{"formula": "LaAg2Zn9", "sg": "R-3m", "xc": "r2SCAN", "first-neighbor distance r(Zn–Zn) [Å]": 2.50, "Ag–Zn nearest-neighbor distance [Å]": 2.89, "La–Zn nearest-neighbor distance [Å]": 3.02}
{"formula": "ZrGe₂", "sg": "Cmcm, No. 63", "xc": "PBEsol", "density of states within about 0.4 eV of the Fermi energy [states/eV per atom]": 0.287}
{"formula": "Hf₃VIn₂C₂", "sg": "P3m1, No. 156", "xc": "r2SCAN", "number of 5p electrons per indium atom in filled states": 2.2, "occupied In 5p band centre relative to EF [eV]": -2.75, "number of 2p electrons per carbon atom in filled states": 3.3, "occupied C 2p band centre relative to EF [eV]": -3.78}
{"formula": "IrInSb", "sg": "F4̄3m, No. 216", "case": "Ir-193 Moessbauer spectrometry", "xc": "r2SCAN", "Ir isomer shift δ (vs. Ir metal) [mm/s]": -0.37, "electric quadrupole splitting at the iridium nucleus [mm/s]": 0.00}
{"formula": "Hf₂TaMn₃(213̄0) surface", "sg": "P6₃/mmc, No. 194", "xc": "r²SCAN+rVV10", "electron work function [eV]": 3.98}
{"formula": "LaCo₅P₃", "sg": "Cmcm, No. 63", "xc": "r2SCAN", "Vzz at the La nucleus [×10²¹ V/m²]": 3.37, "EFG asymmetry (La)": 0.78, "La quadrupolar coupling magnitude [MHz]": 16.8, "La NQR frequency ν_NQR (highest line) [MHz]": 3.37}
{"formula": "La₃AlO₆", "sg": "Cmc2₁, No. 36", "case": "point defect Mg(Al), growth conditions most conducive to defect formation", "xc": "r²SCAN with HSE06 band edges", "ΔHf (EF = E_VBM + Eg/2) [eV]": -0.42}
{"formula": "Hf₂CuZn₁₆", "sg": "R3m, No. 160", "xc": "r2SCAN", "remark": "metallic, and in good metals electrons carry most of the heat", "Pugh's ductility index (B/G)": 1.70, "longitudinal wave velocity [km s⁻¹]": 4.81, "transverse sound velocity [km s⁻¹]": 2.76, "Debye velocity [km s⁻¹]": 3.07, "θD [K]": 375, "minimum lattice thermal conductivity [W/(m·K)]": 0.97}
{"formula": "Ta2WGa2", "sg": "P4/mbm", "xc": "r2SCAN", "unscreened free-carrier plasma energy ħω_p [eV]": 2.51, "lowest principal unscreened plasma frequency [eV]": 2.11, "lowest volume plasmon energy Ep [eV]": 20.16, "solar absorptance αs (opaque) [%]": 44, "fraction of daylight transmitted by a 10-nm-thick film [%]": 24, "spectral width of the indefinite-permittivity range [eV]": 0.00}
{"formula": "TiAl₃(001)/Ba₂SnO₄(001)", "xc": "r²SCAN+rVV10 with HSE06 band edges", "remark": "this method failed a lab check: a barrier's change between two metals on one substrate", "n-type SBH [eV]": 0.601, "p-type SBH [eV]": 3.82}
{"formula": "Ag₃InF₆", "sg": "P2₁/c, No. 14", "xc": "r²SCAN+rVV10", "volume per atom [Å^3/atom]": 14.3}
{"formula": "Pb₂OsO₅(OH)", "sg": "Cm, No. 8", "xc": "r²SCAN shifted to the HSE06 gap", "calculated absorption onset relative to the band gap [eV]": 0.14, "threshold energy for direct absorption of 10 per micrometer [eV]": 1.46, "coefficient of direct absorption for 589 nm light [per μm]": 23, "ideal solar cell efficiency for a 0.5 μm thick absorber with direct absorption only [%]": 28.7}
{"formula": "Nb₂InB₃", "sg": "Cmcm, No. 63", "xc": "r2SCAN", "calculated density [g/cc]": 7.28, "cohesive energy Ec [eV per atom]": 6.23, "density of states at the Fermi level [per eV per atom]": 0.31}
{"formula": "Ca₂NiZn", "sg": "P2₁/m, No. 11", "xc": "r2SCAN", "lightness (L*)": 82, "a* (CIELAB colour)": -1, "b* value": 3, "chroma C*": 3}
{"formula": "Sc₃RhPtGa₃Ge", "sg": "P6̄, No. 174", "xc": "r2SCAN", "bare plasma frequency ωpl [eV]": 3.49, "√⟨v_F²⟩ [×10⁵ m/s]": 4.51, "λ × ρ0 [×10⁻¹⁶ Ω m²]": 18.8, "smallest intraband plasma frequency [eV]": 2.76, "largest principal value of ωp [eV]": 4.62, "electrical resistivity times electron mean free path (ρ·λ) for transport along the best axis [×10⁻¹⁶ Ω m²]": 10.3}
{"formula": "MnCu₄In₃", "sg": "P3m1, No. 156", "xc": "PBEsol", "volume per atom [Å^3/atom]": 16.5}
{"formula": "ZrCoIrGa", "sg": "F4̄3m, No. 216", "xc": "r²SCAN+SOC", "MAE/V [MJ/m³]": -2.58, "anisotropy energy E_ani [meV per magnetic atom]": -0.97}
{"formula": "Y₂ZrZn", "sg": "P4/mmm, No. 123", "xc": "r2SCAN", "maximum spin moment within an atomic sphere [Bohr magnetons]": 0.65}
{"formula": "CuPSe3", "sg": "P42/mnm", "xc": "r2SCAN", "number of 3d electrons per copper atom in filled states": 9.7, "occupied Cu 3d band center relative to the valence band maximum [eV]": -1.89, "number of 3p electrons per phosphorus atom in filled states": 3.0, "number of 4p electrons per selenium atom in filled states": 4.4, "occupied Se 4p band center relative to the valence band maximum [eV]": -3.39}
{"formula": "orthorhombic inverse perovskite Ca₃GeO", "sg": "Pnma, No. 62", "xc": "HSE06+SOC", "σa/τ (undoped, 300 K) [×10¹⁸ per Ω m s]": 4.3e-06, "σa/τ (undoped, 600 K) [×10¹⁸ per Ω m s]": 0.0075, "σa/τ (undoped, 900 K) [×10¹⁸ per Ω m s]": 0.12, "b-axis electrical conductivity per relaxation time σ/τ of the undoped material at 900 K [×10¹⁸ per Ω m s]": 0.12}
{"formula": "Mn₃Co₅Ni₂(110) surface", "sg": "P4/mmm, No. 123", "case": "5.2 Å thick film", "xc": "PBEsol", "remark": "not the ground state", "surface energy [J m⁻²]": 2.86}
{"formula": "Th(SO₄)₂·9H₂O", "sg": "P2₁/m, No. 11", "xc": "r²SCAN+rVV10", "S quadrupolar coupling magnitude [MHz]": 1.93, "S NQR frequency ν_NQR (highest line) [MHz]": 1.02}
{"formula": "Ti₄C₃", "sg": "R3̄m, No. 166", "xc": "r2SCAN", "real part of the dielectric function at 633 nm": 6.2, "imaginary part of the dielectric constant at a wavelength of 633 nm": 20}
{"formula": "Sr₃Ir₃Ga₈", "sg": "Immm, No. 71", "xc": "r2SCAN", "absorption cross section per particle volume (C_abs/V) for a small sphere immersed in water, 400 to 700 nm [μm²/μm³]": 17, "absorption cross section per particle volume (C_abs/V) for a small sphere immersed in water, 700 to 1350 nm [μm²/μm³]": 6.2}
{"formula": "Ba₆RhSb₂", "sg": "P31m, No. 157", "case": "point defect Hᵢ (q = 0), 27-atom supercell, referenced to the pure elements", "xc": "HSE06", "remark": "doubtful: it includes the strain energy of another functional's geometry", "ΔEf [eV]": -0.79}
{"formula": "PuHIBr", "sg": "R3m", "xc": "HSE06", "calculated Eg [eV]": 2.83}
{"formula": "ThAl₄C₄", "sg": "I4/m, No. 87", "case": "hole carriers", "xc": "r²SCAN+SOC", "remark": "The undoped crystal's own electrons and holes change the coefficient by 10 μV/K or more up to 10¹⁹ per cm³ at 300 K, up to 10²⁰ at 600 K and up to 10²⁰ at 900 K, and the second set's often at heavier doping and lower temperature too. Those values, of which some even have their sign reversed, hang on the gap, and on giving electrons and holes the same relaxation time. r2SCAN usually makes a gap too narrow. HSE06 gives these bands a gap of 0.35 eV", "peak thermoelectric power factor per relaxation time at 300 K for a thermopower magnitude of 100 μV/K or more [×10¹⁰ W/(m K² s)]": 10}
{"formula": "sinoite (Si₂ON₂)", "case": "point defect W(Si)", "xc": "r²SCAN with HSE06 band edges", "(0/+1) donor level above the valence band [eV]": 3.10, "(0/+1) donor level below the conduction band [eV]": 3.51, "(-1/0) acceptor level above the valence band [eV]": 4.77, "(-1/0) acceptor level below the conduction band [eV]": 1.84, "(-2/-1) double acceptor level above the valence band [eV]": 5.09, "(-2/-1) double acceptor level below the conduction band [eV]": 1.52}
{"formula": "KClF₆", "sg": "R3̄m, No. 166", "case": "-0.8% (112̄0) biaxial strain", "xc": "PBEsol", "remark": "doubtful", "mh* (harmonic average over directions) [m_0]": 4.446}
{"formula": "BaLaMgSbO₆(011) surface", "sg": "Pc, No. 7", "xc": "r2SCAN", "surface energy [J m⁻²]": 1.36}
{"formula": "PdNiGe", "sg": "P4/nmm, No. 129", "case": "point defect Nᵢ (q = 0), calculated in a cell of 24 atoms", "xc": "HSE06", "density of states within about 0.4 eV of the Fermi energy [states/eV per atom]": 0.308}
{"formula": "Na₂MgHgF₆", "sg": "R3, No. 146", "case": "uniaxial strain ε = +1% along [11̄00]", "xc": "PBEsol", "remark": "without LO-TO splitting", "highest phonon wavenumber at q = 0 (without LO–TO splitting) [cm^-1]": 446}